Computed values

Zr4P2Se3S in Pm, monoclinic
functional: LDA
unit cell volume: 206.8 Å³
number of formula units Z: 1
volume per atom: 20.68 Å³